PBE run on B1 Li1 S2 in Pna2₁ finished: volume = 15.1 Å3/atom